{"compound": "FePt₄Ni₃ (100) surface", "space_group": "I4/mmm, no. 139", "system": "3.8 Å thick film", "method": "hybrid DFT (HSE06)", "density of states N(E) averaged over approximately EF ± 0.2 eV [states/eV per atom]": 0.492, "largest atomic spin magnetic moment [μB]": 3.693}
{"compound": "uranium monoarsenide (001) surface", "space_group": "Fm-3m, no. 225", "system": "14.2 Å thick film", "method": "DFT (PBEsol)", "remark": "doubtful", "density of states N(E) averaged over approximately EF ± 0.2 eV [states/eV per atom]": 2.971, "electron spin polarization in an energy window around EF [%]": 74.50}
{"compound": "Cu2Al3", "space_group": "P-3m1", "system": "on the lattice of Ru2Al3", "method": "DFT (r2SCAN)", "density of states N(E) averaged over approximately EF ± 0.2 eV [states/eV per atom]": 0.248}
{"compound": "Cu₂Ag", "space_group": "P4/nmm, no. 129", "system": "with the lattice vectors of Cu₂Sn", "method": "DFT (PBEsol)", "density of states N(E) averaged over approximately EF ± 0.2 eV [states/eV per atom]": 0.290, "Drude ħω_p (rms average over x, y and z) [eV]": 7.544, "intraband plasma energy for polarisation parallel to the basal plane [eV]": 7.415, "ωp ∥ c [eV]": 7.797, "(ρλ)_avg over directions [10⁻¹⁶ Ω m²]": 9.319, "ab-plane ρ × λ [10⁻¹⁶ Ω m²]": 9.527}
{"compound": "ordered Hf₀.₅Ti₁.₅N", "space_group": "P4mm, no. 99", "system": "ε_[001] = +2.25%, uniaxial", "method": "optB86b-vdW", "density of states N(E) averaged over approximately EF ± 0.2 eV [states/eV per atom]": 0.502}
{"compound": "Ti₃Mo₂Co", "space_group": "P4/mmm, no. 123", "method": "DFT (PBEsol)", "density of states N(E) averaged over approximately EF ± 0.2 eV [states/eV per atom]": 1.082, "electron spin polarization in an energy window around EF [%]": -1.07, "modulus of rigidity (Hill average) [GPa]": 38.77, "Young's modulus (Voigt–Reuss–Hill average) [GPa]": 108.7, "single-crystal elastic constant C11 [GPa]": 242.5, "single-crystal elastic constant C12 [GPa]": 185.9}
{"compound": "LaIrIn₅", "space_group": "P4/mmm, no. 123", "method": "DFT (LDA)", "density of states N(E) averaged over approximately EF ± 0.2 eV [states/eV per atom]": 0.322}
{"compound": "CoCu", "space_group": "R-3m, no. 166", "system": "external pressure of 10 GPa", "method": "DFT (r2SCAN)", "density of states N(E) averaged over approximately EF ± 0.2 eV [states/eV per atom]": 0.528, "average electron speed at the Fermi level [10⁵ m/s]": 5.323, "electron spin polarization in an energy window around EF [%]": -49.44, "largest atomic spin magnetic moment [μB]": 1.829, "relative enthalpy ΔH vs. the P-3m1 polymorph [meV atom⁻¹]": 72.72}
{"compound": "MnCo2Al", "space_group": "Fm-3m", "system": "(110) surface, 6.0 Å film", "method": "PBEsol+SOC", "density of states N(E) averaged over approximately EF ± 0.2 eV [states/eV per atom]": 1.009, "largest atomic spin magnetic moment [μB]": 3.083, "maximum magnitude of the site-projected orbital moment [μB]": 0.037}
{"compound": "HfTi₂Si₂ (100) surface", "space_group": "P4/mbm, no. 127", "system": "6.9 Å thick film", "method": "r²SCAN+SOC", "density of states N(E) averaged over approximately EF ± 0.2 eV [states/eV per atom]": 1.049}
{"compound": "La₃AuN₃", "space_group": "P4/mmm, no. 123", "method": "r²SCAN+SOC", "density of states N(E) averaged over approximately EF ± 0.2 eV [states/eV per atom]": 0.246}
{"compound": "RhCu₅Al₆ (010) surface", "space_group": "Cmmm, no. 65", "system": "12.6 Å thick film", "method": "DFT (PBEsol)", "density of states N(E) averaged over approximately EF ± 0.2 eV [states/eV per atom]": 0.254}